Ta3HgC2S2 in R-3m
functional: r²SCAN
cell volume (hexagonal axes, 24 atoms): 390.0 Å³

Zn8SeTe7 in P-4m2
functional: BLYP+D3(BJ)
cell volume: 434.4 Å³
number of formula units Z: 1

Zr8Mn in I4/mmm
functional: r²SCAN
cell volume: 405.2 Å³
number of atoms in the cell: 18

NaTiO3 in P4mm
functional: GGA-PBE
cell volume: 68.24 Å³
number of atoms in the cell: 5

Ca3GaO in Pm-3m
functional: HSE06
cell volume (Z = 1): 110.0 Å³

AcIrIn5 in P4/mmm
functional: r²SCAN
cell volume: 177.7 Å³
number of formula units Z: 1
volume per atom: 25.39 Å³

Ta3MoC4 in P3m1
functional: r²SCAN
cell volume (8 atoms): 89.20 Å³

SnSi4 in Imma
functional: GFN1-xTB (tight binding)
cell volume (20 atoms): 476.6 Å³
volume per atom: 23.83 Å³

ZrTaSi in P4/nmm
functional: HSE06
cell volume: 108.3 Å³
number of atoms in the cell: 6

Ru2Co2PtSi10 in R3m
functional: GGA-PBEsol
cell volume (hexagonal axes, 45 atoms): 631.8 Å³

WRh2Al in P4/mmm
functional: PET-OMAD-S (machine-learned potential)
cell volume: 55.10 Å³
number of formula units Z: 1

zirconium titanate in Pc
functional: GGA-PBEsol
cell volume: 130.2 Å³
number of atoms in the cell: 12

Rb3SbO4 in Imm2
functional: HSE06
cell volume (16 atoms): 400.0 Å³

Nb6AlIn in Pm-3
functional: HSE06
cell volume: 142.0 Å³
number of atoms in the cell: 8

Y2TiAg6 in P6/mmm
functional: GGA-PBEsol
cell volume (Z = 1): 172.1 Å³
volume per atom: 19.13 Å³

Cu3VO4 in Cm
functional: r²SCAN
cell volume: 179.2 Å³
number of atoms in the cell: 16

cadmoselite (cadmium(II) selenide)
functional: GGA-PBEsol
cell volume: 113.3 Å³
number of atoms in the cell: 4

Ge5SiN8 in R-3m
functional: GGA-PBE
cell volume (hexagonal axes, 42 atoms): 417.1 Å³

SnBr3 in C2/m
functional: LDA
cell volume (16 atoms): 571.6 Å³

Mn3N in P6322
functional: PET-OMat-S (machine-learned potential)
remark: not the ground state
cell volume: 80.54 Å³
number of atoms in the cell: 8

La4CuAg3 in P4/mmm
functional: r²SCAN
cell volume (Z = 1): 214.8 Å³

YMn2Pb2 in I4/mmm
functional: HISS
remark: not the ground state
cell volume: 251.6 Å³
number of atoms in the cell: 10

spinel CdAl2O4 in Fd-3m
functional: MS1
cell volume: 596.3 Å³
number of atoms in the cell: 56

Ga7NP3Sb3 in R3m
functional: PET-OMat-S (machine-learned potential)
cell volume (hexagonal axes, Z = 3): 977.7 Å³
volume per atom: 23.28 Å³

Ti3Pt3Ge2Si in I-4m2
functional: GGA-PBE
cell volume: 317.4 Å³
number of formula units Z: 2

Ba3ZrTi2O9 in Pmm2
functional: GGA-PBE
cell volume (15 atoms): 209.6 Å³

In2Al2SbAs3 in R3m
functional: LDA
cell volume (hexagonal axes, 24 atoms): 632.2 Å³

In5AlP4As2 in P3m1
functional: HSE06
cell volume (12 atoms): 307.9 Å³

Na2TiGeO5 in P4/nmm
functional: r²SCAN
cell volume (Z = 2): 226.8 Å³

CdMnBi2 in P4/nmm
functional: MACE-MPA-0 (machine-learned potential)
cell volume (Z = 2): 200.6 Å³
volume per atom: 25.08 Å³

ScPtPdIn in F-43m
functional: MACE-MPA-0 (machine-learned potential)
cell volume (Z = 4): 286.7 Å³

Sc3Sb2Te in Cmcm
functional: r²SCAN
cell volume: 622.6 Å³
number of formula units Z: 4